Calculated properties

| Crystal | Space group | Theory | Mean nearest-neighbour (NN) distance of cadmium for a coordination number of 12 [angstrom] |
|---|---|---|---|
| Sc2Pt4ZnCd | Cmmm | DFT (r2SCAN) | 2.867 |